Computed values

1. B8P2As2Bi3Sb in Pm: PBEsol energy of mixing from B4PAsSb2 and B4PAsBi2 in the R3m structure 1.058 meV/atom